DFT results

Q: What does PBEsol+D3(BJ) give for AlAsSiSe (#156)?
A: The formation energy is -0.3 eV/atom.

Q: What does HSE06 hybrid DFT give for Rb3NaCd2F9 (#164)?
A: The theoretical band gap is 0.0 eV.

Q: What does r2SCAN+rVV10 give for the 155Gd Mössbauer spectrum of Cs2KGdBr6 (Fm-3m)?
A: The isomer shift against a source in SmPd3 (Gd) is 0.50 mm/s and the quadrupole coupling (Gd) is 0.00 mm/s.

Task: estimate the r2SCAN meta-GGA result for Cd3GeSe2F6 (#12).
Answer: hole mass (at 4° from c) 1.2 m_e, hole mass (along b) 5.3 m_e and hole mass (at 4° from the normal to the bc plane) 14 m_e

Q: What does HSE06 hybrid DFT give for Fe3N2 (#167)?
A: The theoretical band gap is 0.0 eV.

Q: What does r2SCAN with spin–orbit coupling give for MnF4 (I41md)?
A: The orbital moments (spins along c, Mn) is -0.020 μB.

Q: What does r2SCAN-L give for V6Pb2O (P-3m1)?
A: The density of states within about 0.4 eV of the Fermi level is 0.729 states/eV per atom.

Task: estimate the r2SCAN+rVV10 result for PdSeS (P3m1).
Answer: reflectance (450 nm) 67 %, reflectance (550 nm) 66 %, reflectance (633 nm) 62 % and reflectance (650 nm) 62 %

Task: estimate the r2SCAN+rVV10 with HSE06 band edges result for a substitutional F impurity at the Te site (F_Te) in Ag2GeTe2S (#36) (under the most favorable growth conditions for the defect).
Answer: formation energy with Fermi level at valence band top (charge +1) 0.71 eV, formation energy with Fermi level at valence band top (charge 0) 1.19 eV and formation energy with Fermi level at valence band top (charge -1) 1.28 eV

Q: What does r2SCAN shifted to the HSE06 gap give for LiHoSe2 (#166)?
A: The refractive index at 589 nm (across c) is 2.66 and the refractive index at 589 nm (along c) is 2.51.

Q: What does r2SCAN meta-GGA give for Ca2MgRh5Si2 (#127)?
A: The electrons per atom (filled shells, Rh 4d) is 8.7, the band centre from the Fermi level (filled shells, Rh 4d) is -2.43 eV, the electrons per atom (filled shells, Si 3p) is 2.8 and the band centre from the Fermi level (filled shells, Si 3p) is -4.13 eV.

Q: What does r2SCAN+rVV10 give for PtBi3 (#11)?
A: The plasma frequency is 5.03 eV, the rms Fermi velocity is 8.18 ×10⁵ m/s, the resistivity times mean free path is 16.7 ×10⁻¹⁶ Ω m², the lowest plasma frequency is 3.30 eV, the highest plasma frequency is 6.53 eV and the resistivity times mean free path along best axis is 10.0 ×10⁻¹⁶ Ω m².

Q: What does r2SCAN meta-GGA give for Sc4RhPt3 (#123)?
A: The resistivity times mean free path along worst axis is 8.82 ×10⁻¹⁶ Ω m².

Task: estimate the r2SCAN meta-GGA result for La3Mg3In8 (#71).
Answer: mean Bader charge (La) 1.31 e, mean Bader charge (Mg) 1.16 e and mean Bader charge (In) -0.93 e

Task: estimate the r2SCAN+rVV10 result for BiSb3Te6 (R-3m).
Answer: nearest neighbours (Sb–Te) 3.00 Å and nearest neighbours (Bi–Te) 3.06 Å

Task: estimate the r2SCAN+rVV10 result for 3R-Ta2CS2.
Answer: unscreened plasma energy of free electrons 4.22 eV, least unscreened plasma energy over polarisations 1.58 eV, lowest plasmon 1.89 eV, width of clear window above plasmon 0.00 eV, sunlight absorbed by an opaque piece 51 % and daylight through a 10 nm film 59 %